First-principles data

| compound | space group | system | theory | remark | result |
|---|---|---|---|---|---|
| YPd2Si2 | I4/mmm | - | r2SCAN | - | gravimetric heat capacity (T = 300 K) 0.330 kJ/(kg K); electronic heat capacity 1.5 J/(mol K) |
| AgPdSrGe<sub>2</sub> | F222 | - | PBEsol+DMFT | - | linear specific heat coefficient γ 4.865 mJ/(mol K²) |
| La2Ni4GaP3 | P-4m2 | - | r2SCAN | - | energy above the hull (EAH) 54 meV/atom; cohesive energy per atom 4.92 eV/atom; total density of states (TDOS) at E<sub>F</sub> 0.49 per eV per atom; band-structure Sommerfeld coefficient γ<sub>band</sub> 11.6 mJ/(mol K²); D<sub>calc</sub> 7.16 g/cm³ |
| TaIn<sub>2</sub>F<sub>8</sub> | P-1 | - | r2SCAN+rVV10 | - | energy above the hull (EAH) 72 meV/atom; cohesive energy per atom 4.79 eV/atom; total density of states (TDOS) at E<sub>F</sub> 0.15 per eV per atom; band-structure Sommerfeld coefficient γ<sub>band</sub> 4.0 mJ/(mol K²); D<sub>calc</sub> 5.41 g/cm³; spin-orbit-corrected formation energy per atom -2.899 eV/atom |
| La5S4Br | R-3m | - | r2SCAN+rVV10 | - | energy above the hull (EAH) 15 meV/atom; cohesive energy per atom 5.77 eV/atom; total density of states (TDOS) at E<sub>F</sub> 0.54 per eV per atom; band-structure Sommerfeld coefficient γ<sub>band</sub> 12.8 mJ/(mol K²); D<sub>calc</sub> 5.80 g/cm³ |
| K<sub>3</sub>SbSeS<sub>3</sub> | R3c | - | r2SCAN+rVV10 | - | vib. entropy (50 K) 49.6 J/(mol K); vib. entropy (100 K) 123.2 J/(mol K); vib. entropy (200 K) 232.8 J/(mol K); vib. entropy (298 K) 305.6 J/(mol K); vib. entropy (600 K) 440.8 J/(mol K); vib. entropy (1000 K) 541.6 J/(mol K) |
| AgIn alloyed with Ni at 4 of 10 Ag positions | - | - | r2SCAN | it fails the test of stability | volume change vs. the unreacted elements -6.32 %; enthalpy of formation from the elements -0.0405 eV/atom; energy above the convex hull of competing phases 0.099 eV/atom |
| Cu<sub>12</sub>NbTi<sub>2</sub> | I4/m | at a pressure of 15 GPa | PBEsol+DMFT | - | linear specific heat coefficient γ 24.13 mJ/(mol K²) |
| MgLu3C | Pm-3m | - | r2SCAN | - | lowest zone-center optical phonon frequency (negative if imaginary) 77.71 1/cm; mean coefficient of linear thermal expansion at T = 300 K 7.525 ppm/K; overall Grueneisen parameter (T = 300 K) 1.045; C<sub>p</sub> at 300 K 118.65 J/(mol K); entropy at 298.15 K 181.15 J/(mol K) |
| Ta<sub>5</sub>Ti<sub>5</sub>Ge<sub>6</sub> | Amm2 | - | r2SCAN | - | energy above the hull (EAH) 16 meV/atom; cohesive energy per atom 5.97 eV/atom; total density of states (TDOS) at E<sub>F</sub> 0.67 per eV per atom; band-structure Sommerfeld coefficient γ<sub>band</sub> 25.1 mJ/(mol K²); D<sub>calc</sub> 10.21 g/cm³; spin-orbit-corrected formation energy per atom -0.571 eV/atom |
| Pt2Sn3 | - | - | r2SCAN | - | volume change vs. the unreacted elements -4.70 %; enthalpy of formation from the elements -283.50 kJ/mol; energy above the convex hull of competing phases -3.10 kJ/mol; Young's modulus E 96.500 GPa; bulk modulus B 118.8 GPa; shear modulus of elasticity 35.3 GPa |
| Ga<sub>2</sub>Pt<sub>2</sub>Y | I4/mmm | - | r2SCAN | - | energy above the hull (EAH) 55 meV/atom; cohesive energy per atom 5.23 eV/atom; total density of states (TDOS) at E<sub>F</sub> 0.50 per eV per atom; band-structure Sommerfeld coefficient γ<sub>band</sub> 5.85 mJ/(mol K²); D<sub>calc</sub> 11.05 g/cm³; spin-orbit-corrected formation energy per atom -0.981 eV/atom |